First-principles data

According to PET-OMAD-S (machine-learned potential), vanadium monohydride in Cccm has a volume of 7.7 Å³/atom.
At the GGA-PBEsol level, La4TiTeSe2 in I4/mmm shows a volume of 29.3 Å³/atom.
At the r2SCAN+rVV10 level, Sr3WP4 in P21/c shows a volume of 27.1 Å³/atom.
According to MACE-MPA-0 (machine-learned potential), the barium gold tin arsenide Ba2Au2SnAs in P-6m2 has a volume of 30.5 Å³/atom.
At the HSE level, Ba5PbSr2Ta4O18 in P-6 shows a volume of 16.4 Å³/atom.
At the r²SCAN level, Al5As3S3 in Cm shows a volume of 22.5 Å³/atom.
According to r2SCAN+U, Fr2TlCrF6 in Fm-3m has a volume of 19.8 Å³/atom.
According to EAM (force field), the Mo-Cu-Ni compound Mo2Cu3Ni3 in P-6m2 has a volume of 12.3 Å³/atom.
At the r²SCAN level, the Zr-Pd-Al compound Zr3Pd12Al in P4/mmm shows a volume of 15.6 Å³/atom.
According to r²SCAN, LiMnC2O6 in R-3 has a volume of 9.2 Å³/atom.
According to r²SCAN, the magnesium tungsten nitride MgWN2 in P-6m2 has a volume of 9.8 Å³/atom.
At the MACE-MPA-0 (machine-learned potential) level, RbLi2H3 in I4/mmm shows a volume of 13.6 Å³/atom.
At the r2SCAN+rVV10 level, AlO(NO3) in Pca2_1 shows a volume of 10.5 Å³/atom.
At the r²SCAN level, Sr2PdCmO6 in P2_1/c shows a volume of 13.9 Å³/atom.
According to r2SCAN+rVV10, Al2SnOBr6 in P2_1/c has a volume of 29.9 Å³/atom.
At the GGA-PBEsol level, Li2CdIn in F-43m shows a volume of 18.4 Å³/atom.